[r²SCAN, harmonic, at constant volume] Rh₃B₂ (space group R3̄c): lattice specific heat at 298 K in the harmonic approximation (r2SCAN) = 100.5 J/(mol K)
[DFT-r2SCAN] TaRh₉Sn₂ (space group P4/mmm): ΔE_hull = 14 meV atom⁻¹, cohesive energy per atom = 5.69 eV/atom, density of states at the Fermi level = 0.66 per eV per atom, band-structure Sommerfeld coefficient γ_band = 18.6 mJ/(mol K²), density = 12.5 g/cc, formation energy E_f calculated with spin–orbit coupling (SOC) = -0.404 eV/atom
[PET-OMAD-S (machine-learned potential)] Ba₂ZrPtO₆ (space group Fm3̄m): minimum optical phonon frequency ω_min at the Γ point (imaginary modes negative) = 113.5 1/cm, mean coefficient of linear thermal expansion at T = 300 K = 7.583 ppm/K, Grüneisen γ(300 K) = 1.548, Cp (300 K) = 205.7 J/(mol K), third-law entropy at 298.15 K = 235.8 J/(mol K)
[PBEsol+DMFT] CaCo2SiSb (space group I4mm), +2.4% biaxial strain in the (001) plane: Sommerfeld parameter γ = 12.485 mJ/(mol K²)
[PBEsol+DMFT] Ru₅Al₃ (space group P6̄m2): Sommerfeld parameter γ = 14.720 mJ/(mol K²)
[DFT-r2SCAN] Hf₂CuP (space group P2₁/m): ΔE_hull = 0.0 meV atom⁻¹, cohesive energy per atom = 5.87 eV/atom, density of states at the Fermi level = 0.51 per eV per atom, band-structure Sommerfeld coefficient γ_band = 4.76 mJ/(mol K²), density = 11.42 g/cc, formation energy E_f calculated with spin–orbit coupling (SOC) = -0.865 eV/atom
[DFT-r2SCAN] MgAg₂Au (space group F4̄3m): ΔE_hull = 61 meV atom⁻¹, cohesive energy per atom = 2.96 eV/atom, density of states at the Fermi level = 0.27 per eV per atom, band-structure Sommerfeld coefficient γ_band = 2.60 mJ/(mol K²), density = 10.39 g/cc, formation energy E_f calculated with spin–orbit coupling (SOC) = -0.246 eV/atom
[self-consistent phonons (a learned potential corrected by r²SCAN, on DFT's structure as the potential relaxed it when warm)] ε-TiO, temperature: 300: SCPH phonon entropy Sph(300 K) from an ML potential with an r²SCAN correction = 29.0 J/(mol K), dynamical stabilization temperature (SCPH, r2SCAN-corrected potential) = 0.0 K, anharmonicity score at 300 K for classical nuclei from SCPH with an r²SCAN-corrected ML potential = 0.15; vs lab value: TiO (α): standard entropy 35 J/(mol K) (298 K)
[DFT-PBEsol] V2Ga (space group I4/mmm): minimum optical phonon frequency ω_min at the Γ point (imaginary modes negative) = 216.5 1/cm, mean coefficient of linear thermal expansion at T = 300 K = 8.062 ppm/K, Grüneisen γ(300 K) = 1.451, Cp (300 K) = 70.74 J/(mol K), third-law entropy at 298.15 K = 81.12 J/(mol K)
[DFT-r2SCAN] Fe₃Al₈ (space group C2/c): ΔE_hull = 10 meV atom⁻¹, cohesive energy per atom = 4.11 eV/atom, density of states at the Fermi level = 0.25 per eV per atom, band-structure Sommerfeld coefficient γ_band = 6.4 mJ/(mol K²), density = 4.27 g/cc
[DFT-PBEsol] Pb₃SeTe₂ (space group P3̄m1): minimum optical phonon frequency ω_min at the Γ point (imaginary modes negative) = 45.01 1/cm, mean coefficient of linear thermal expansion at T = 300 K = 18.68 ppm/K, α⊥c(300 K) = 19.18 ppm/K, c-axis coefficient of thermal expansion (CTE) at 300 K = 17.67 ppm/K, Grüneisen γ(300 K) = 2.061, Cp (300 K) = 153.00 J/(mol K)
[DFT-r2SCAN] MoMn₂Co (space group Fm3̄m): ΔE_hull = 181 meV atom⁻¹, cohesive energy per atom = 4.19 eV/atom, density of states at the Fermi level = 0.42 per eV per atom, band-structure Sommerfeld coefficient γ_band = 3.96 mJ/(mol K²), density = 8.62 g/cc
[DFT-r2SCAN] Y₂Pt₃AuGe₄ (space group P4̄m2): ΔE_hull = 21 meV atom⁻¹, cohesive energy per atom = 5.26 eV/atom, density of states at the Fermi level = 0.43 per eV per atom, band-structure Sommerfeld coefficient γ_band = 10.0 mJ/(mol K²), density = 11.07 g/cc, formation energy E_f calculated with spin–orbit coupling (SOC) = -0.832 eV/atom
[DFT-r2SCAN] La₂FeAgC (space group P4/mmm): ΔE_hull = 22 meV atom⁻¹, cohesive energy per atom = 4.80 eV/atom, density of states at the Fermi level = 0.58 per eV per atom, band-structure Sommerfeld coefficient γ_band = 6.85 mJ/(mol K²), density = 6.87 g/cc
[DFT-r2SCAN] Ti₅Co₄Zn (space group P4/mmm): ΔE_hull = 15 meV atom⁻¹, cohesive energy per atom = 4.74 eV/atom, density of states at the Fermi level = 0.61 per eV per atom, band-structure Sommerfeld coefficient γ_band = 14.3 mJ/(mol K²), density = 6.53 g/cc
[PBEsol+DMFT] L12 Pd₃Sn (space group Pm3̄m): Sommerfeld parameter γ = 1.528 mJ/(mol K²)
[DFT-r2SCAN] Y₂CuAuO₄ (space group P6̄m2): entropy of lattice vibrations at 50 K = 28.8 J/(mol K), entropy of lattice vibrations at 100 K = 72.8 J/(mol K), entropy of lattice vibrations at 200 K = 149.6 J/(mol K), entropy of lattice vibrations at 298 K = 209.6 J/(mol K), entropy of lattice vibrations at 600 K = 334.4 J/(mol K), entropy of lattice vibrations at 1000 K = 432.8 J/(mol K)
[r²SCAN+rVV10] TlInS (space group P21/m): ΔE_hull = 56 meV atom⁻¹, cohesive energy per atom = 3.11 eV/atom, density of states at the Fermi level = 0.012 per eV per atom, band-structure Sommerfeld coefficient γ_band = 0.09 mJ/(mol K²), density = 7.01 g/cc, formation energy E_f calculated with spin–orbit coupling (SOC) = -0.390 eV/atom
[DFT-r2SCAN] SrYPt₂Zn₂ (space group P3̄m1): ΔE_hull = 21 meV atom⁻¹, cohesive energy per atom = 4.26 eV/atom, density of states at the Fermi level = 0.69 per eV per atom, band-structure Sommerfeld coefficient γ_band = 9.72 mJ/(mol K²), density = 8.85 g/cc, formation energy E_f calculated with spin–orbit coupling (SOC) = -0.867 eV/atom
[DFT-r2SCAN] Ca2CoRhSn4 (space group Amm2): ΔE_hull = 55 meV atom⁻¹, cohesive energy per atom = 3.92 eV/atom, density of states at the Fermi level = 0.42 per eV per atom, band-structure Sommerfeld coefficient γ_band = 7.84 mJ/(mol K²), density = 6.83 g/cc, formation energy E_f calculated with spin–orbit coupling (SOC) = -0.498 eV/atom
[PBEsol+DMFT] TiMoS2Se2 (space group P3m1): Sommerfeld parameter γ = 2.316 mJ/(mol K²)
[DFT-PBEsol] BaSe (space group P6₃/mmc): minimum optical phonon frequency ω_min at the Γ point (imaginary modes negative) = 76.95 1/cm, mean coefficient of linear thermal expansion at T = 300 K = 14.86 ppm/K, α⊥c(300 K) = 15.08 ppm/K, c-axis coefficient of thermal expansion (CTE) at 300 K = 14.41 ppm/K, Grüneisen γ(300 K) = 1.462, Cp (300 K) = 49.86 J/(mol K)
[DFT-PBEsol] ScNi₂Si₂ (space group Fmmm): mean coefficient of linear thermal expansion at T = 300 K = 9.771 ppm/K, Grüneisen γ(300 K) = 1.665, Cp (300 K) = 112.40 J/(mol K), third-law entropy at 298.15 K = 121.70 J/(mol K)
[r²SCAN+rVV10] CsBeTiTe₃ (space group P2₁/m): ΔE_hull = 29 meV atom⁻¹, cohesive energy per atom = 3.71 eV/atom, density of states at the Fermi level = 0.09 per eV per atom, band-structure Sommerfeld coefficient γ_band = 1.32 mJ/(mol K²), density = 4.99 g/cc, formation energy E_f calculated with spin–orbit coupling (SOC) = -0.850 eV/atom
[DFT-r2SCAN] Mn₂AlCr₃S₈ (space group R3̄m): constant-volume heat capacity (Cv, 50 K) = 43 J/(mol K), constant-volume heat capacity (Cv, 100 K) = 144 J/(mol K), constant-volume heat capacity (Cv, 200 K) = 265 J/(mol K), constant-volume heat capacity (Cv, 298 K) = 307 J/(mol K), constant-volume heat capacity (Cv, 600 K) = 337 J/(mol K), constant-volume heat capacity (Cv, 1000 K) = 344 J/(mol K)
[DFT-r2SCAN] InGaS2 (space group I4/mcm): ΔE_hull = 19 meV atom⁻¹, cohesive energy per atom = 3.51 eV/atom, density of states at the Fermi level = 0.03 per eV per atom, band-structure Sommerfeld coefficient γ_band = 0.24 mJ/(mol K²), density = 4.49 g/cc
[DFT-r2SCAN] Cu₅Zn₈ with 5/16 of the Zn sublattice occupied by In (remark: it fails the test of stability): excess volume relative to the pure elements = -5.87 %, enthalpy of formation from the elements = -0.0209 eV/atom, decomposition energy (compound minus competing phases) = 0.072 eV/atom
[DFT-r2SCAN] Tm₄RhIn (space group F4̄3m): entropy of lattice vibrations at 50 K = 47.4 J/(mol K), entropy of lattice vibrations at 100 K = 121.8 J/(mol K), entropy of lattice vibrations at 200 K = 216.0 J/(mol K), entropy of lattice vibrations at 298 K = 274.2 J/(mol K), entropy of lattice vibrations at 600 K = 378.0 J/(mol K), entropy of lattice vibrations at 1000 K = 454.2 J/(mol K)
[DFT-r2SCAN] Ti₃FeIr₂ (space group P4/mmm): ΔE_hull = 39 meV atom⁻¹, cohesive energy per atom = 6.22 eV/atom, density of states at the Fermi level = 0.54 per eV per atom, band-structure Sommerfeld coefficient γ_band = 7.56 mJ/(mol K²), density = 11.25 g/cc, formation energy E_f calculated with spin–orbit coupling (SOC) = -0.722 eV/atom
[PBEsol+DMFT] YLuNi₄Sb₂ (space group P6̄m2), SL with (m, n) = (1, 1): Sommerfeld parameter γ = 24.176 mJ/(mol K²)
[DFT-r2SCAN] GdFeC₂ (space group Amm2): ΔE_hull = 19 meV atom⁻¹, cohesive energy per atom = 6.21 eV/atom, density of states at the Fermi level = 0.09 per eV per atom, band-structure Sommerfeld coefficient γ_band = 0.84 mJ/(mol K²), density = 7.71 g/cc
[r²SCAN+rVV10, harmonic, at constant volume] AgSn2Sb3 (space group Cc): lattice specific heat at 298 K in the harmonic approximation (r2SCAN) = 145.2 J/(mol K)